Calculated properties

CuAl2B6 in C2/m by GGA-PBEsol → volume of the unit cell 151.0 Å³, number of atoms in the cell 18
InAl3N4 in P3m1 by PET-MAD-S 1.6 (machine-learned potential) → conventional cell volume (8 atoms) 93.18 Å³, volume per atom 11.65 Å³
In2SnTe in I-42d by r2SCAN+rVV10 → conventional cell volume (16 atoms) 573.9 Å³
LiSbS2 in R3m by PET-MAD-S 1.6 (machine-learned potential) → volume of the conventional unit cell (hexagonal axes, Z = 3) 299.4 Å³, volume per atom 24.95 Å³
Hg2ZnSe3 in C2 by SevenNet-0+D3(BJ) (machine-learned potential) → volume of the conventional unit cell 295.4 Å³, number of formula units Z 2
magnesium germanium nitride (MgGeN2) in R-3m by PET-OMat-S+D3(BJ) (machine-learned potential) → cell volume (hexagonal axes, Z = 3) 113.0 Å³
KNaSbNbO6 in F-43m by LDA → cell volume V 483.9 Å³, number of atoms in the cell 40
LiInI in C2/m by r²SCAN → unit cell volume 719.3 Å³, number of formula units Z 8
LiVMoO6 in Cm by r2SCAN+rVV10 → volume of the unit cell (18 atoms) 205.0 Å³
GeSi2 in P3m1 by PET-OMat-S (machine-learned potential) → unit-cell volume (6 atoms) 128.4 Å³
C10H14Cd2Cl4CuN4O8 in P-1 by r2SCAN+rVV10 → cell volume V 510.4 Å³, number of formula units Z 1
LiGaGe in P63mc by GGA-PBE → volume of the unit cell 106.3 Å³, number of atoms in the cell 6
NbVSe4 in Pm by rVV10 → volume of the conventional unit cell (6 atoms) 132.4 Å³
beryllonite (sodium beryllium phosphate) by r2SCAN0 → unit cell volume (Z = 12) 881.2 Å³
TaZn3 in P4/mmm by GGA-PBEsol → cell volume V (Z = 1) 58.26 Å³, volume per atom 14.57 Å³
BVCSn in P3m1 by GGA-PBE → unit cell volume (Z = 1) 53.58 Å³, volume per atom 13.40 Å³
KSc4As3Te2 in R-3m by r²SCAN → cell volume V (hexagonal axes, 60 atoms) 1480 Å³
Ta3W2Fe in P4/mmm by r²SCAN → cell volume 96.48 Å³, number of atoms in the cell 6, volume per atom 16.08 Å³
C16H24I4CuN2 in C2 by HSE06+D3 → unit cell volume (94 atoms) 1176 Å³, volume per atom 12.51 Å³
TaTiSi4 in Amm2 by GGA-PBEsol → unit cell volume (Z = 2) 171.8 Å³
manganous iodide (MnI2) in Pna21 by r2SCAN+U+rVV10 → cell volume 469.0 Å³, number of formula units Z 4
Nb3Ag4 in I4/mmm by SG4 → unit-cell volume 239.9 Å³, number of atoms in the cell 14
zinc-blende cadmium monosulfide by r²SCAN → volume of the conventional unit cell 203.7 Å³, number of formula units Z 4
Ca2Ti2As2OCl2 in I4/mmm by PET-OMat-S (machine-learned potential) → volume of the unit cell 351.3 Å³, number of atoms in the cell 18
BeCdSn2Bi4 in I-4 by r2SCAN+rVV10+SOC → conventional cell volume (16 atoms) 545.4 Å³
Cr5B3 in I4/mcm by r²SCAN → conventional cell volume (Z = 4) 288.6 Å³
SrCo2Sb2 in I4/mmm by GGA-PBEsol → conventional cell volume 204.3 Å³, number of formula units Z 2, volume per atom 20.43 Å³
Ti2CoN in Cmcm by GGA-PBEsol → volume of the unit cell (Z = 4) 179.1 Å³
Mn16SiGe in C2/m by r²SCAN → unit cell volume 385.1 Å³, number of formula units Z 2
CuFeCl4 in Cmmm by GGA-PBEsol → unit cell volume 240.4 Å³, number of atoms in the cell 12
ZrTiS4 in Imma by GGA-PBEsol → unit cell volume 495.1 Å³, number of formula units Z 4, volume per atom 20.63 Å³
Mg31Pd2Zr15O64 in P1 by r²SCAN → unit cell volume (Z = 1) 1435 Å³